With HSE06 hybrid DFT, we obtain for a random solid solution of AgIn(Te1−xSx)2 (x = 0.25) (I-42d, tetragonal) a calculated band gap with spin-orbit coupling of 0.84 eV, a calculated gap bowing of 0.73 eV and a bowing with spin-orbit coupling of 0.67 eV.

With r2SCAN meta-GGA, we obtain for Ba2In5SnSr3 (P-6m2, hexagonal) a calculated band gap with spin-orbit coupling of 0.00 eV.

With HSE06 hybrid DFT, we obtain for AgAuSe (C2/m, monoclinic) a calculated band gap with spin-orbit coupling of 0.00 eV.

With r2SCAN meta-GGA, we obtain for ScRuIrSi2 (I-4m2) a calculated band gap with spin-orbit coupling of 0.00 eV.